With r2SCAN+rVV10, we obtain for Rb2Mg3GeAs4 (C222) an E_f of -0.67 eV atom⁻¹.
Calculations on the (101) surface plane of ordered CuGa0.5Al0.5Te2 (I-4) with r2SCAN+rVV10 yield a surface energy per unit area of 0.55 J m-2.
With DFT (r2SCAN), we obtain for AlZn2BaSi (Imm2) a Ba 5p orbital occupancy per atom of 6.0, a DOS-weighted average of E − EF over occupied Ba 5p states of -13.36 eV, a Zn 3d orbital occupancy per atom of 10, a DOS-weighted average of E − EF over occupied Zn 3d states of -7.43 eV, an Al 3p orbital occupancy per atom of 2.7 and a DOS-weighted average of E − EF over occupied Al 3p states of -3.25 eV.
Calculations on Sr5CaO6 (C2/m) with the study of doping limits (r2SCAN, against HSE06's band edges) yield an n-type Fermi-level limit below EC of -0.14 eV and a lowest Fermi level attainable by p-type doping, referenced to the VBM of 0.24 eV.
With r2SCAN+SOC, we obtain for TiWN (P2/m) a density of states within about 0.2 eV of the Fermi energy of 0.538 states/eV per atom.
Calculations on TiHfSb (P4/nmm) with DFT (r2SCAN) yield an optical absorption per unit volume of a small spherical particle in water between 400 and 700 nm of 15 μm²/μm³ and an optical absorption per unit volume of a small spherical particle in water between 700 and 1350 nm of 5.4 μm²/μm³.
Calculations on Pu4NaCl10 (I4/m) with r2SCAN+U yield a net magnetic moment μ of 1.53 μB/atom.
With r2SCAN+rVV10 with HSE06 band edges, we obtain for a film of rhombohedral IrF3(10-14) on cubic BaTe(100), lattice match 2 a valence-band edge of IrF3 above that of BaTe of -0.339 eV and a conduction-band edge of IrF3 above that of BaTe of 0.847 eV.
Calculations on Mo4W2NbTa2 (C2/m) with DFT (r2SCAN) yield a closest W–W contact distance of 2.70 angstrom, a closest Mo–Mo contact distance of 2.72 angstrom, a closest Nb–Mo contact distance of 2.76 angstrom and a closest Ta–Mo contact distance of 2.76 angstrom.
With DFT (r2SCAN), we obtain for Pt3Rh3Ru2 (Immm) an orbital-resolved DOS at EF for Ru 4d (eV⁻¹ per Ru atom) of 1.00, an orbital-resolved DOS at EF for Rh 4d (eV⁻¹ per Rh atom) of 1.12 and an orbital-resolved DOS at EF for Pt 5d (eV⁻¹ per Pt atom) of 0.70.
With r2SCAN with HSE06 band edges, we obtain for the point defect Mo_Lu in Mo3Lu2O12 (Pbcn) (in the growth that favours it most) an E_form at the VBM (q = +2) of -4.94 eV, an E_form at the VBM (q = +1) of -2.52 eV and an E_form at the VBM (q = 0) of 0.70 eV.
With r2SCAN+rVV10, we obtain for BiTeI (P63mc) an in-plane electron effective mass m*ab of 0.30 m_e and an electron effective mass along [001] of 1.1 m_e.
Calculations on P63/mmc Ti2AlC(0001) on C2/c LaNbO4(110) with r2SCAN+rVV10 yield a shortest nearest-neighbour distance across the interface of 1.98 angstrom and an interface dipole potential of 3.66 eV.
Calculations on HfPd2Cu (I4/mmm) with DFT-PBEsol yield a θD from elastic constants of 325.4 K.
With DFT (r2SCAN), we obtain for MnCo2 (Fd-3m) an orbital-resolved DOS at EF for Mn 3d (eV⁻¹ per Mn atom) of 0.29 and an orbital-resolved DOS at EF for Co 3d (eV⁻¹ per Co atom) of 0.92.
With r2SCAN+U and HSE06, we obtain for VBa2O4 (P21/c) a static εr of 17.7.
Calculations on Ba4CsSi5 (Cmcm) with r2SCAN+rVV10 yield an E_f of -0.45 eV atom⁻¹.
With rev-vdW-DF2, we obtain for HgTl2Se2 (Pbam) an E_f of -0.26 eV atom⁻¹.
With r2SCAN+rVV10, we obtain for C7H17EuO11 (P-1) a hole eff. mass (12° from [1−10]) of 29 m_e.
Calculations on Ga2CaGe (Pnma) with DFT (r2SCAN) yield a Ga 4s orbital occupancy per atom of 1.2, a DOS-weighted average of E − EF over occupied Ga 4s states of -6.79 eV, a Ga 4p orbital occupancy per atom of 2.4, a DOS-weighted average of E − EF over occupied Ga 4p states of -3.56 eV, a Ge 4s orbital occupancy per atom of 1.4 and a DOS-weighted average of E − EF over occupied Ge 4s states of -8.75 eV.
Calculations on AuCu2La (Cmcm) with DFT (r2SCAN) yield a CIELAB lightness of 78, a CIELAB a* of 5, a color parameter b* of 4 and a chroma C* of 6.
With r2SCAN+rVV10 with HSE06 band edges, we obtain for I4/mmm Pt2Si(112) on I41/amd TaBO4(100) (remark: this method failed a lab check: a barrier's change between two metals on one substrate) a Schottky barrier Φn of 1.41 eV and a Schottky barrier Φp of 3.88 eV.
Calculations on Ga3AgSr4 (Pmm2) with DFT (r2SCAN) yield an elastic modulus c11 of 62.3 GPa, an elastic modulus c12 of 22.1 GPa, an elastic modulus c13 of 19.3 GPa, an elastic modulus c22 of 42.6 GPa, an elastic modulus c23 of 28.2 GPa and an elastic modulus c33 of 39.0 GPa.
With r2SCAN+U, we obtain for the (10-10) surface plane of hexagonal InFeO3 (FeO2-terminated, with In2O2 beneath, from the bulk band edges) a CBM depth below vacuum of 3.82 eV.
With DFT (r2SCAN), we obtain for Ta2Nb2In (C2/m) a shear modulus of elasticity of 60.3 GPa, a Young's modulus (Y) of 161 GPa, a Poisson coefficient of 0.34, a crystallographic density Dx of 11.7 g cm⁻³, a bulk modulus of 163 GPa and an elastic anisotropy index Aᵁ of 0.85.
Calculations on the point defect In_Si in beta-Si3N4 with hybrid DFT (HSE06) (remark: further charges may be stable) yield a free-to-bound emission linewidth at 300 K (electron capture in charge state 0) of 0.67 eV.
Calculations on β-Ga1.5In0.5O3/β-In0.5Al0.5GaO3, strained to β-Ga1.5In0.5O3 (001) with a dielectric-dependent hybrid + spin-orbit coupling yield a conduction-band edge of β-In0.5Al0.5GaO3 above that of β-Ga1.5In0.5O3 of 0.273 eV, a calculated bandgap of β-Ga1.5In0.5O3 of 4.40 eV and a calculated bandgap of β-In0.5Al0.5GaO3 of 4.55 eV.
Calculations on InSiPo (R-3m) with r2SCAN+rVV10 yield a mean atomic volume of 31.1 A^3/atom.
With r2SCAN+rVV10, we obtain for the (211) surface plane of CdTe a surface energy per unit area of 0.50 J m-2.
Calculations on amorphous Al2O3 covered by crystalline Ti3ScN4, interfacial oxygen 4.5 nm⁻² with r2SCAN with HSE06 band edges (remark: a learned potential made the glass; doubtful) yield a Schottky barrier Φp of 2.791 eV.
With hybrid DFT (HSE06), we obtain for GaAgO2 (I-42d) (-1.2% uniaxial strain along [110]) an a of 5.081 angstrom, a lattice parameter c of 8.477 angstrom, a crystallographic density Dx of 6.362 g cm⁻³, a ⟨dNN⟩ of 1.978 angstrom, a shortest Ga–neighbor distance in the first coordination shell of 1.844 angstrom and a maximum distance from Ga to its first-shell neighbors of 1.845 angstrom.
Calculations on NiZrHfSi3 (Amm2) with MACE-MPA-0 (machine-learned potential) (remark: without LO-TO splitting) yield a highest optical phonon frequency at Γ of 325 cm⁻¹.